Crystal & Symmetry & System & Theory & DD-RSH-CAM donor ionization energy [eV] & Distance of the deepest charge transition level from the closer band edge, calculated with DD-RSH-CAM [eV] \\
\hline
AgZnGaTe3 & Cm & In on Ag's site & the study of a defect in DD-RSH-CAM (in r2SCAN+rVV10's lattice) & 0.36 & 0.36 \\